Formula & Space group & Method & Result \\
\hline
rhombohedral Rb$_{2}$La$_{2}$IrO$_{7}$ & R$\bar{3}$c, rhombohedral & r²SCAN & E$_{hull}$ 0.0 meV atom⁻¹; cohesive energy (E$_{coh}$) 5.34 eV atom⁻¹; ρ 6.58 g/cc; formation energy with SOC -2.317 eV atom⁻¹ \\
monoclinic Ca$_{2}$Mn(BO$_{3}$)$_{2}$ & C2/m, monoclinic & r²SCAN+U & E$_{hull}$ 24 meV atom⁻¹; ρ 3.53 g/cc \\
BaAg2SnTe3Se & P1 & r²SCAN+rVV10 & E$_{hull}$ 40 meV atom⁻¹; cohesive energy (E$_{coh}$) 3.46 eV atom⁻¹; ρ 6.04 g/cc; formation energy with SOC -0.680 eV atom⁻¹ \\
Cs3RbNa2Bi2 & P3m1 & r²SCAN+rVV10 & E$_{hull}$ 5 meV atom⁻¹; cohesive energy (E$_{coh}$) 1.84 eV atom⁻¹; ρ 4.32 g/cc; formation energy with SOC -0.515 eV atom⁻¹ \\
triclinic AuSiF$_{6}$ & P$\bar{1}$, triclinic & r²SCAN+rVV10 & E$_{hull}$ 43 meV atom⁻¹; cohesive energy (E$_{coh}$) 4.22 eV atom⁻¹; ρ 5.85 g/cc; formation energy with SOC -2.474 eV atom⁻¹ \\
Li7NpSe6 & R3 & r²SCAN & E$_{hull}$ 70 meV atom⁻¹; cohesive energy (E$_{coh}$) 3.55 eV atom⁻¹; ρ 4.21 g/cc; formation energy with SOC -1.370 eV atom⁻¹ \\
rhombohedral K$_{4}$SrPu$_{3}$O$_{12}$ & R$\bar{3}$, rhombohedral & r²SCAN+U & E$_{hull}$ 3 meV atom⁻¹; ρ 6.08 g/cc \\
monoclinic C$_{18}$H$_{8}$Ag$_{3}$N$_{3}$O$_{3}$ & C2/c, monoclinic & r²SCAN+rVV10 & E$_{hull}$ 529 meV atom⁻¹; cohesive energy (E$_{coh}$) 5.22 eV atom⁻¹; ρ 2.50 g/cc \\
orthorhombic In$_{2}$SnMoO$_{8}$ & Cmmm, orthorhombic & r²SCAN & E$_{hull}$ 84 meV atom⁻¹; cohesive energy (E$_{coh}$) 4.90 eV atom⁻¹; ρ 6.43 g/cc; formation energy with SOC -1.859 eV atom⁻¹ \\
NaGaP2S6 & Fdd2 & r²SCAN & E$_{hull}$ 4 meV atom⁻¹; cohesive energy (E$_{coh}$) 3.47 eV atom⁻¹; ρ 2.41 g/cc \\
monoclinic Gd$_{4}$N$_{2}$S$_{3}$ & C2/m, monoclinic & r²SCAN & E$_{hull}$ 0.0 meV atom⁻¹; cohesive energy (E$_{coh}$) 6.00 eV atom⁻¹; ρ 6.34 g/cc \\
monoclinic C$_{3}$H$_{6}$N$_{6}$O & P2$_{1}$/c, monoclinic & r²SCAN+rVV10 & E$_{hull}$ 424 meV atom⁻¹; cohesive energy (E$_{coh}$) 4.24 eV atom⁻¹; ρ 1.60 g/cc \\
triclinic C$_{9}$H$_{11}$ClN$_{2}$O & P$\bar{1}$, triclinic & r²SCAN+rVV10 & E$_{hull}$ 156 meV atom⁻¹; cohesive energy (E$_{coh}$) 4.78 eV atom⁻¹; ρ 1.42 g/cc \\
cubic Zn$_{3}$NF$_{3}$ & Pm$\bar{3}$m, cubic & r²SCAN & E$_{hull}$ 50 meV atom⁻¹; cohesive energy (E$_{coh}$) 3.35 eV atom⁻¹; ρ 5.81 g/cc \\
triclinic Na$_{2}$Cu$_{5}$Si$_{4}$O$_{14}$ & P$\bar{1}$, triclinic & r²SCAN & E$_{hull}$ 29 meV atom⁻¹; cohesive energy (E$_{coh}$) 5.19 eV atom⁻¹; ρ 3.88 g/cc \\
Gd5As2O10Cl & C2/m & r²SCAN & E$_{hull}$ 0.0 meV atom⁻¹; cohesive energy (E$_{coh}$) 6.16 eV atom⁻¹; ρ 6.97 g/cc \\